Calculated properties

r²SCAN, with a core hole predicts that NiRuIr2 in I4/mmm (element: Ni) has an average Ni 2p3/2 binding energy (core-hole method) of 852.29 eV and a largest Ni 2p3/2 core-level shift between any two sites of 0.00 eV.